Simulation summary

[r²SCAN with spin-orbit coupling] trigonal Zr3Rh2IrBi3 (P3m1): valence-band-edge spin splitting calculated with r²SCAN = 0.000 meV, valence-band-edge Rashba constant calculated with r²SCAN = 0.01 eV Å, CB-edge spin splitting Δc from r2SCAN = 1 meV, r²SCAN conduction-band-edge Rashba constant = 0.11 eV Å, fraction of the CBM spin texture along a single axis (r2SCAN) = 50 %
[r²SCAN with spin-orbit coupling] cubic K2PtBr6 (Fm-3m): valence-band-edge spin splitting calculated with r²SCAN = 0.000 meV, valence-band-edge Rashba constant calculated with r²SCAN = 0.00 eV Å, CB-edge spin splitting Δc from r2SCAN = 0.000 meV, r²SCAN conduction-band-edge Rashba constant = 0.00 eV Å, valley splitting energy at the top of the valence band with the r2SCAN meta-GGA = 0.000 meV